Fe9Ti3O16 [P1] / r2SCAN+U / magnetic moment per formula unit: 28.0 μB
NiFe4Hf [F-43m, #216] / GGA-PBEsol (remark: another spin order may be lower) / total spin moment: 7.37 μB per formula unit
Fe3TiO6 [R3, #146] / GGA-PBEsol / magnetic moment per formula unit: 10.00 μB
WMnYRbO6 [P21, #4] / r2SCAN+U / total magnetic moment: 0.00 μB per formula unit
WS2 (tungsten disulphide) [P-62c, #190] / r2SCAN+rVV10 / total spin moment: 0.00 μB per formula unit
GaMgY [P-62m, #189] / r2SCAN meta-GGA / net magnetic moment: 0.00 μB per formula unit
Pt3CuO6 [Cmmm, #65] / r2SCAN+rVV10 / net magnetic moment: 0.87 μB per formula unit
Li16Tl15AgZn16S32 [P1] / r2SCANh / net moment per formula unit: 0.00 μB
Ag3CoAl4 [P4/mmm] / DFT-LDA / total magnetic moment: 0.21 μB/formula unit
Ba2Sb2Te5 [Pnnm] / r2SCAN+rVV10 / total magnetic moment: 0.00 μB per formula unit
wolframite-type nickel molybdate [P2/c, #13] / PBEsol+U (remark: not the ground state) / net moment per formula unit: 2.00 μB
Ni2LaCaN2 [P-4m2, #115] / r2SCAN meta-GGA (remark: the magnetic order is undecided) / total spin moment: 1.01 μB/formula unit
Sr2RhO4 (distrontium rhodate) [I4/mmm, #139] / GGA-PBE / magnetic moment: 0.95 μB/formula unit
AgCrO2 (silver chromite) [C2/m, #12] / optB88-vdW / total magnetization: 0.00 μB per formula unit
AlSrNaH2F4 [P321, #150] / r2SCAN+rVV10 / net moment: 0.00 μB/formula unit
PaU2Se3S3 [P-62m] / r2SCAN meta-GGA / magnetic moment: 5.00 μB per formula unit
CaFeS2O8 [C2/m] / LAK (remark: other calculations of this phase find no net moment) / net magnetic moment: 4.00 μB/formula unit
Hg3Ag [Pm-3m, #221] / r2SCAN meta-GGA / total magnetic moment: 0.00 μB per formula unit
SnFe3Ge2 [P6/mmm, #191] / r2SCAN meta-GGA / total magnetic moment per formula unit: 0.00 μB
NiY2SrO5 [Immm, #71] / r2SCAN+U / total magnetization: 0.00 μB per formula unit
PdFeCa2O6 [C2/m, #12] / r2SCAN+U / magnetic moment: 0.00 μB/formula unit
CuCdVO4 [Cmcm] / GGA-PBEsol / total magnetic moment: 0.00 μB per formula unit
GdAlO3 (gadolinium aluminate) [I4/mcm, #140] / r2SCAN meta-GGA / magnetic moment: 0.00 μB per formula unit
FeLuNS [P4/mmm, #123] / GGA-PBEsol (remark: not the ground state) / net moment: 3.12 μB/formula unit
UCd3O6 [P21/c, #14] / r2SCAN meta-GGA / net moment: 0.00 μB/formula unit
HfV6Rh [P4/mmm] / r2SCAN meta-GGA (remark: the magnetic order is undecided) / magnetic moment per formula unit: 1.82 μB
Nb3KO6 [P6322, #182] / r2SCAN+rVV10 / total spin moment per formula unit: 0.00 μB
Co2Cs2As2O7 [Cm, #8] / PBE+U / total spin moment: 0.00 μB per formula unit
VCu4O4 [P21/m, #11] / HSE06 hybrid DFT / total magnetic moment per formula unit: 0.00 μB
GeAs2Te4 [R-3m, #166] / r2SCAN+rVV10 / total spin moment: 0.00 μB/formula unit
Mg2Al2SiO5(OH)4 [P21] / r2SCAN+rVV10 / magnetic moment: 0.00 μB/formula unit
ScSb3Te6 [R-3m, #166] / HSE06+D3 / magnetic moment per formula unit: 0.00 μB